DFT results

Mn3FePt2 in P4/mmm by MACE-MPA-0 (machine-learned potential) → unit cell volume (6 atoms) 83.25 Å³
Mg16OSe8S7 in I-42m by r2SCANh → unit cell volume 1499 Å³, number of atoms in the cell 64, volume per atom 23.42 Å³